Calculated properties

1. AgRbBr2 [Cmcm]: r2SCAN+rVV10 unit cell volume (Z = 4) 489.4 Å³, volume per atom 30.59 Å³
2. Ca2As3PN8 [P1]: DFT-PBEsol cell volume 185.1 Å³, number of atoms in the cell 14
3. Cr5Ge3 [I4/mcm]: r2SCAN+rVV10 cell volume V (32 atoms) 462.4 Å³
4. Ga3PtPr [I-4m2]: DFT-PBEsol cell volume V (Z = 2) 184.5 Å³
5. Cs2MnSnTe4 [Fddd]: r2SCAN+rVV10 volume of the conventional unit cell (Z = 8) 2625 Å³, volume per atom 41.02 Å³
6. ordered Si0.5Ge0.5 [Imm2]: GFN1-xTB (tight binding) volume of the conventional unit cell 277.8 Å³, number of atoms in the cell 12
7. CaMgO2 [R-3m]: DFT (LDA) volume of the conventional unit cell (hexagonal axes) 132.6 Å³, number of formula units Z 3
8. rock-salt SrO [Fm-3m]: rigid-ion Morse (force field) unit cell volume (Z = 4) 136.2 Å³
9. La3Mg [Pm-3m]: DFT-PBEsol cell volume V 126.7 Å³, number of atoms in the cell 4, volume per atom 31.68 Å³
10. AlZrHf [P63/mmc]: PET-OMAD-S (machine-learned potential) cell volume V (6 atoms) 118.1 Å³, volume per atom 19.69 Å³
11. CuIrSr2N2 [Pmmm]: optB88-vdW unit-cell volume (6 atoms) 109.5 Å³, volume per atom 18.25 Å³
12. Al2Ga2La [I4/mmm]: DFT-r2SCAN volume of the conventional unit cell (Z = 2) 202.6 Å³
13. Hf3S3Te2Se [P31m]: PBE+D3(BJ) volume of the conventional unit cell 221.4 Å³, number of atoms in the cell 9
14. Al8Te2Se3S3 [P3m1]: PBE+D3(BJ)+SOC unit cell volume 394.4 Å³, number of formula units Z 1
15. SnCaCs2Br6 [Fm-3m]: r2SCAN+rVV10 volume of the conventional unit cell (40 atoms) 1510 Å³
16. Mg4Pt5ZnGe5 [I-4]: DFT-r2SCAN unit-cell volume 543.9 Å³, number of formula units Z 2